DFT results

According to r2SCAN+rVV10, CsPbF3 (space group P4mm) has a magnetic moment of 0.00 μB per formula unit.
At the r²SCAN level, Cs2Ba2TiNb2O10 (space group Amm2) shows a magnetic moment of 0.00 μB per formula unit.
According to r²SCAN, vanadium palladium antimonide (VPd12Sb3) (space group P4/mmm) has a magnetic moment of 0.00 μB/formula unit.
At the PBEsol level, FePt (space group R-3m) shows a magnetic moment per formula unit of 3.14 μB.
According to r2SCAN+rVV10, NeTl2Ca3O4 (space group R-3m) has a total spin moment per formula unit of 0.00 μB.
According to r2SCAN+U+rVV10, Ra2CuCl6 (space group P21/c) has a magnetic moment of 1.00 μB per formula unit.
At the r²SCAN level, potassium bismuth protactinium oxide (K2BiPaO6) (space group Fm-3m) shows a total moment μ_tot of 0.00 μB per formula unit.
At the r²SCAN level, Pd3AsSe5 (space group P31m) shows a magnetic moment per formula unit of 0.00 μB.
At the r²SCAN level, the Ti-W compound Ti7W (space group Im-3m) shows a total spin moment per formula unit of 0.00 μB.
According to r²SCAN, the Ru-Be compound RuBe3 (space group I4/mmm) has a net magnetic moment of 0.00 μB/formula unit.
At the r²SCAN level, the Sr-Pt-Be compound SrPt3Be2 (space group P6/mmm) shows a magnetic moment of 0.00 μB/formula unit.
According to r²SCAN, the Ni-Au-Cu compound Ni2AuCu (space group P4mm) (remark: another spin order may be lower) has a net moment per formula unit of 1.30 μB.